First-principles data

Compound, Space group, Theory, DOS at the Fermi level [per eV per atom]
Ta3Fe2, "P4/mmm, #123", r2SCAN meta-GGA, 0.63
Sr2AgAl7, "P4mm, #99", r2SCAN meta-GGA, 0.23
BaPtZnSn2, "P4/nmm, #129", r2SCAN meta-GGA, 0.37
SrPd2GaAs, "P4/nmm, #129", r2SCAN meta-GGA, 0.63
FeB, I41/amd, r2SCAN meta-GGA, 0.42
ordered Ti2Sn0.5Ge0.5N, "P-6m2, #187", r2SCAN meta-GGA, 0.62
Magnéli phase V5O9, P-1, r2SCAN+U, 0.12
PdAu, P2/m, r2SCAN meta-GGA, 0.60
NiIr3Ge4, "Pm, #6", r2SCAN meta-GGA, 0.31
La2YGaN, "P4/mmm, #123", r2SCAN meta-GGA, 0.42
VMo5Cr4, "P4/mmm, #123", r2SCAN meta-GGA, 0.48
NiCu4Zn4, I4/mmm, r2SCAN meta-GGA, 0.34
Tb2Fe3Si5, "P4/mnc, #128", r2SCAN meta-GGA, 0.27
Ca3Pd2Sn4, C2/m, r2SCAN meta-GGA, 0.45
CaSc2Au2, "P4/mbm, #127", r2SCAN meta-GGA, 0.83
Fe2Pd5Pt5, "C2/m, #12", r2SCAN meta-GGA, 0.70
MgCu6Ge2, "P4/mmm, #123", r2SCAN meta-GGA, 0.28
La7Co4InGe12, "P4/m, #83", r2SCAN meta-GGA, 0.41
L10 iron platinum, -, r2SCAN meta-GGA, 0.62
Y3SnB, Pm-3m, r2SCAN meta-GGA, 0.26
SrAgGa, "P-6m2, #187", r2SCAN meta-GGA, 0.57
TiRhCu, "Pnma, #62", r2SCAN meta-GGA, 0.59
BaZnIn, "P63/mmc, #194", r2SCAN meta-GGA, 0.25
Mg2Ag3In, "C2/c, #15", r2SCAN meta-GGA, 0.23